First-principles data

| crystal | symmetry | functional | remark | total spin moment [μB/formula unit] |
|---|---|---|---|---|
| Cu₃CoPr₂B₄ | C222 | GGA-PBEsol | another spin order may be lower | 4.34 |
| VTlF₄ | P4/mbm | r2SCAN+U | the magnetic order is undecided | 2.00 |
| Hf2VFeAl2 | Amm2 | r²SCAN | - | 1.59 |
| BiNi2F9 | P321 | MS0 | another spin order may be lower | 2.00 |
| RhScBaO₆ | P312 | DFT-LDA | - | 0.01 |
| HoSeH | P6̄m2 | DFT-LDA | not the ground state | 3.95 |
| Ta3CoB4 | C2/m | r²SCAN | - | 0.00 |
| AlCsTe₂ | C2/c | r2SCAN+rVV10 | - | 0.00 |